Simulation summary

According to LDA, tetragonal lead sulfide (PbS) [I4/mmm] has an E_f of -0.62 eV atom⁻¹. Measurements on PbS (Fm-3m) find a formation enthalpy of -0.518 eV/atom (298 K).